DFT results

## C6H15N3OP2 [P-3]
r²SCAN+rVV10 shifted to the HSE06 gap results
E_onset (direct absorption, α = 1/μm): 5.58 eV
calculated absorption threshold measured from the band-gap energy: 0.05 eV
E_onset (direct absorption, α = 10/μm): 5.78 eV
α at 589 nm (direct transitions only): 0.00 per μm
theoretical maximum power conversion efficiency of a 0.5 μm thick solar cell from direct absorption: 0.0 %